Computed values

PdLaI (space group P-3m1) was studied in DFT-HSE06, where its magnetic moment per formula unit equals 0.00 μB. Sn₃Ca (space group Pm-3m) was studied in DFT-r2SCAN, where its magnetic moment equals 0.00 μB per formula unit. Within r2SCAN+rVV10, NpBaO₄ (space group Pbcm) is found to have a total magnetic moment of 0.00 μB per formula unit. orthorhombic dicalcium germanide was studied in DFT-r2SCAN, where its net magnetic moment equals 0.00 μB per formula unit. VLaSe₄ (space group P2/m) was studied in DFT (LDA) (remark: another spin order may be lower), where its total spin moment equals 1.51 μB per formula unit. Within DFT-r2SCAN, half-Heusler BiPtHo (remark: 4f moments left out) is found to have a total spin moment of 0.00 μB/formula unit. Within r2SCAN+rVV10, ScNiSe (space group P2/m) (remark: the magnetic order is undecided) is found to have a net moment of 0.43 μB/formula unit. Within r2SCAN+SOC, Heusler InPd₂Mn is found to have a total magnetic moment per formula unit of 4.45 μB. Mn₃MgN (space group Pm-3m) was studied in DFT-r2SCAN (remark: the magnetic order is undecided), where its net magnetic moment equals 0.00 μB/formula unit. Ni₇Pt₂Fe₂ (space group C2/m) was studied in DFT-PBEsol (remark: another spin order may be lower), where its magnetic moment equals 10.39 μB per formula unit. Within r2SCAN+rVV10, NbPTe₃Se (space group Cmmm) is found to have a magnetic moment of 0.00 μB per formula unit. Cu3In2FeS6 (space group C2) was studied in DFT (LDA) (remark: not the ground state), where its total spin moment equals 4.00 μB per formula unit. Within r2SCAN+rVV10, Rb₅TeCl₃ (space group P4/mmm) is found to have a total spin moment per formula unit of 0.00 μB. Within r2SCAN+rVV10, K₂TeI₂Cl₄ (space group Pnnm) is found to have a total spin moment of 0.00 μB/formula unit. Be₂BO₃F (space group R-3c) was studied in DFT-r2SCAN, where its net moment per formula unit equals 0.00 μB. Within PBEsol+SOC, WErO₄ (space group Cmmm) (remark: doubtful; another spin order may be lower) is found to have a magnetic moment of 2.62 μB/formula unit. Cr₃Te₄ (space group C2/m) was studied in DFT-HSE06, where its total magnetic moment equals 10.00 μB/formula unit. Within HSE12s, VTaSnS₆ (space group P312) (remark: another spin order may be lower) is found to have a total magnetic moment of 1.99 μB/formula unit. Within r2SCAN+U, TcReMnMgO₆ (space group P1) is found to have a total spin moment of 5.0 μB/formula unit. Within revPBE, Ru₃Fe (space group Pm-3m) (remark: doubtful; other calculations of this phase find no net moment) is found to have a magnetic moment of 1.03 μB/formula unit. Ca₂RuO₄ (dicalcium ruthenate) (space group Cmce) was studied in DFT-r2SCAN (remark: the magnetic order is undecided), where its total spin moment per formula unit equals 2.00 μB. Co₃Mn (space group Pmmm) was studied in LAK (remark: another spin order may be lower), where its net magnetic moment equals 8.63 μB per formula unit. YRh2Si (space group Fm-3m) was studied in DFT-r2SCAN, where its total spin moment equals 0.8 μB per formula unit. Within DFT-r2SCAN, CaB₃O₅F (space group P2₁) is found to have a M_tot per f.u. of 0.00 μB.